Task: estimate the r2SCAN result for Hg₂Li₂TeO₆ (#12).
Answer: average QTAIM atomic volume of Li 3.2 Å^3, average QTAIM atomic volume of Hg 20.8 Å^3, average QTAIM atomic volume of Te 8.7 Å^3 and average QTAIM atomic volume of O 14.6 Å^3

Q: What does r2SCAN give for CoMoP₂ (#62)?
A: The CIELAB lightness L* is 75, the CIELAB a* (+ red, − green) is -1, the CIELAB b* is 1 and the C*ab is 1.

Q: What does r²SCAN+rVV10 give for CsS₃ (#2)?
A: The elastic constant C45 is -1.0 GPa, the elastic constant C46 is 0.0 GPa and the elastic constant C56 is -1.8 GPa.

Task: estimate the WC result for Au₄PtBa (#65).
Answer: density of electronic states g(E) within roughly 0.2 eV on either side of the Fermi level 0.298 states/eV per atom